DFT-r2SCAN predicts that Y4PS3 in Cmmm has an elastic constant (C11) of 164 GPa, an elastic constant (C12) of 27.7 GPa, an elastic constant (C13) of 88.5 GPa, an elastic constant (C22) of 225 GPa, an elastic constant (C23) of 29.5 GPa and an elastic constant (C33) of 168 GPa.
AM05 gives tetragonal NiAu2Zn in P4/mmm a calculated band gap of 0.00 eV.
DFT-HSE06 gives trigonal Ba3Sc2WO9 in P-3m1 a calculated band gap of 3.87 eV.
r²SCAN+rVV10 gives KLiTiI6 in P312 an energy above hull of 44 meV/atom, a cohesive energy of 2.90 eV/atom, a density of 4.11 g/cm³ and a formation energy with spin-orbit coupling of -1.093 eV/atom.
r²SCAN+rVV10 predicts that rhombohedral Tl4AgPu3S8 in R-3m has a magnetisation of 0.37 T and a spin polarisation at Fermi level of 100 %.
DFT-HSE06 predicts that the (001) surface of Y2CoF8 in C2/m (ending in half a plane of Co over F, from the bulk band edges) has a surface ionization energy of 8.05 eV.
DFT-r2SCAN gives tetragonal SrRhIrGa2 in I-4m2 an elastic constant (C11) of 179 GPa, an elastic constant (C12) of 61.0 GPa, an elastic constant (C13) of 59.7 GPa, an elastic constant (C33) of 113 GPa, an elastic constant (C44) of 44.8 GPa and an elastic constant (C66) of 60.4 GPa.
r²SCAN + SOC predicts that mobile electrons in trigonal La6ZnGe2S14 in P3 has a Seebeck coefficient at 900 K (doping 1e+18 per cm³) of -696 μV/K, a Seebeck coefficient at 900 K (doping 1e+19 per cm³) of -498 μV/K, a Seebeck coefficient at 900 K (doping 1e+20 per cm³) of -301 μV/K and a Seebeck coefficient at 900 K (doping 1e+21 per cm³) of -114 μV/K.